Crystal & Symmetry & Method & Result \\
\hline
Heusler Fe$_2$VAl & - & r2SCAN & magnetic moment per formula unit 0.00 μB \\
SiAs$_2$ & Pbam & HSE06+D3 & net moment 0.00 μB/formula unit \\
Ba$_3$Gd$_4$O$_9$ & R32 & r2SCAN & net magnetic moment 0.00 μB per formula unit \\
CoPd$_3$ & P4/mmm & WC & magnetic moment 2.80 μB per formula unit \\
ZnBeO$_2$ & P4$_2$/mmc & r²SCAN+rVV10 & magnetic moment 0.00 μB per formula unit \\
CrTi$_2$S$_4$ & C2/m & r2SCAN & net moment 0.00 μB/formula unit \\
EuRh(PO$_4$)$_2$ & C2/m & r2SCAN & total magnetic moment 0.31 μB/formula unit \\
MgBe$_6$N$_4$ & P$\bar{3}$m1 & r2SCAN & total spin moment 0.00 μB per formula unit \\